Simulation summary

crystal; symmetry; system; functional; remark; result
GaY6Te3S2(11-1) surface; No. 12; -; r2SCAN+rVV10; -; WF 2.44 eV
OsSm3; No. 62; -; r2SCAN; -; "small-sphere absorption in water over the 400–700 nm range 13 μm²/μm³; small-sphere absorption in water over the 700–1350 nm range 5.3 μm²/μm³"
SnMn2ZnO6; No. 146; -; r2SCAN+U; -; "first-order pressure coefficient of the electronic gap -18.4 meV/GPa; calculated V(dE_g/dV) 3.13 eV; calculated V(∂Eg^dir/∂V) 3.28 eV; logarithmic volume derivative of the magnetic moment 0.18; bulk modulus −V(∂P/∂V) 170 GPa"
Bi2Ba6PN; No. 14; -; r2SCAN+rVV10; -; "elastic constant C11 45.8 GPa; elastic constant C12 27.8 GPa; elastic constant C13 25.9 GPa; elastic constant C22 47.5 GPa; elastic constant C23 20.2 GPa; elastic constant C33 59.6 GPa"
FeSi-type RuSi; -; -; r2SCANh; -; magnetic moment per atom 0.00 Bohr magnetons per atom
GaBi2SbTe6; No. 1; -; rVV10; doubtful: the gap is so narrow that the bands may be inverted; average electron effective mass 0.24 m0
melt-quenched amorphous Se-Ge-Te-In (29 at.% Ge, 17 at.% Te and 14 at.% In, balance Se); -; -; r2SCAN+rVV10; a learned potential made the glass; density ρ 5.13 g/cm^3
pyrite-type IrO2; -; nitrogen substituting for oxygen, sublattice concentration 1/16; vdW-DF-C09; doubtful: it includes the strain energy of another functional's geometry; substitution energy E_sub 1.50 eV